{"formula": "Sc2AlNbO7", "sg": "Cm", "xc": "HSE06", "theoretical energy band gap [eV]": 5.89}
{"formula": "PtTiO4", "sg": "Cmmm", "case": "start: HSE06", "xc": "GW (G₀W₀@HSE06)", "theoretical energy band gap [eV]": 1.73}
{"formula": "Ba7ZnBi2O2", "sg": "I4/mmm", "xc": "r2SCAN+rVV10", "theoretical energy band gap [eV]": 0.00}
{"formula": "SrMnP2O7", "sg": "P21/c", "xc": "r2SCAN+U", "theoretical energy band gap [eV]": 4.39}